Hf₂CrN₃ (hafnium chromium nitride) in No. 71 was studied in r²SCAN+rVV10, where its magnetic moment per atom equals 0.43 μB/atom.
Within DFT (r2SCAN), the Sr-Cd-In compound SrCdIn₄ in No. 63 is found to have a magnetic moment per atom of 0.00 μB/atom.
Sc4Co2PdZn in R-3m (spins ferromagnetic) was studied in DFT (r2SCAN), where its magnetic moment per atom equals 0.12 μB/atom.
the Pd-Pt-Cu compound PdPt₅Cu₄ in No. 123 was studied in DFT (r2SCAN), where its magnetic moment per atom equals 0.03 μB/atom.
the Mn-Co-Ni compound Mn₃Co₃Ni₂ in No. 71 was studied in DFT (r2SCAN), where its magnetic moment per atom equals 2.07 μB/atom.
Within WC, MnCrB₂ (manganese chromium boride) in No. 38 (keeping the WCrB₂ lattice) is found to have a magnetic moment per atom of 0.62 μB/atom.
Tl₃ScO₃ (thallium scandium oxide) in No. 12 was studied in DFT (r2SCAN), where its magnetic moment per atom equals 0.00 μB/atom.
Cs2LiMnBr5 in Cmc21 was studied in r²SCAN+U+rVV10, where its magnetic moment per atom equals 0.00 μB/atom.
Within r²SCAN+U, Mn(CO₃)₂ in No. 14 is found to have a magnetic moment per atom of 0.33 μB/atom.
Mg₅VO₆ (magnesium vanadium oxide) in No. 12 was studied in hybrid DFT (HSE06), where its magnetic moment per atom equals 0.25 μB/atom.
Within DFT (r2SCAN), Mg2B in P-3m1 is found to have a magnetic moment per atom of 0.00 μB/atom.
Within DFT (r2SCAN), Ba₃B₁₂O₂ in No. 139 is found to have a magnetic moment per atom of 0.00 μB/atom.
Within DFT (r2SCAN), VW₂B₄ (vanadium tungsten boride) in No. 71 is found to have a magnetic moment per atom of 0.00 μB/atom.
Ti6Ir5Ge in C2/m was studied in DFT (r2SCAN), where its magnetic moment per atom equals 0.00 μB/atom.
Within r²SCAN+U+rVV10, CoSbO₂(PO₄) in No. 70 is found to have a magnetic moment per atom of 0.00 μB/atom.
Within DFT (r2SCAN), Ba2TiSnO6 in Fm-3m is found to have a magnetic moment per atom of 0.00 μB/atom.
Within r²SCAN+U, Rb₂NaUF₈ (rubidium sodium uranium fluoride) in No. 119 is found to have a magnetic moment per atom of 0.08 μB/atom.
Within BLYP, FeNiSi₂ (iron nickel silicide) in No. 123 is found to have a magnetic moment per atom of 0.27 μB/atom.
Within r²SCAN+U, Li₃Co₃(PO₄)₄ in No. 1 is found to have a magnetic moment per atom of 0.08 μB/atom.
KSr₂Y₂ZrSb₂S₂Cl in No. 129 was studied in DFT (r2SCAN), where its magnetic moment per atom equals 0.00 μB/atom.
Within r²SCAN+rVV10, Eu(OH)₂Br in No. 11 is found to have a magnetic moment per atom of 1.00 μB/atom.
Within r²SCAN+rVV10, LiCu₄B₉C₁₂N₉I₅ in No. 1 is found to have a magnetic moment per atom of 0.00 μB/atom.
the W-Co-Ni compound W₂CoNi₆ in No. 12 was studied in DFT (r2SCAN), where its magnetic moment per atom equals 0.00 μB/atom.
AgMnBr6 in C2/m was studied in r²SCAN+U+rVV10, where its magnetic moment per atom equals 0.49 μB/atom.
the V-Rh-Cu compound V₂Rh₃Cu in No. 65 was studied in DFT (r2SCAN), where its magnetic moment per atom equals 0.00 μB/atom.
Within DFT (r2SCAN), the La-Ru compound La₃Ru₇ in No. 193 is found to have a magnetic moment per atom of 0.00 μB/atom.
Within r²SCAN+rVV10, the Cs-Zn-Bi compound CsZnBi in No. 194 is found to have a magnetic moment per atom of 0.00 μB/atom.
K₂CuFe(CN)₆ in No. 12 was studied in DFT (r2SCAN), where its magnetic moment per atom equals 0.06 μB/atom.
the Co-Ir-Ni-Al compound Co₄IrNiAl₆ in No. 99 was studied in HISS, where its magnetic moment per atom equals 0.29 μB/atom.
Within r²SCAN+rVV10, Sc4ZrO in C2/c is found to have a magnetic moment per atom of 0.00 μB/atom.
Within DFT (r2SCAN), Ni₅P₄ (nickel phosphide) in No. 160 is found to have a magnetic moment per atom of 0.00 μB/atom.
MnPd3Ag4 in Immm (spins ferromagnetic) was studied in LAK, where its magnetic moment per atom equals 0.59 μB/atom.